Compound	Symmetry	Theory	Inverse absorption coefficient α⁻¹ at 30.4 nm from time-dependent density functional theory [nm]	Inverse absorption coefficient α⁻¹ at 58.4 nm from time-dependent density functional theory [nm]	Reflectivity at 30.4 nm (TDDFT) [%]	Reflectivity at 58.4 nm (TDDFT) [%]
hexagonal MnNiGa	P63/mmc, no. 194	r²SCAN	21.8	10.9	0.45	9.5
orthorhombic Np	-	r²SCAN	10.5	4.9	5.03	18.3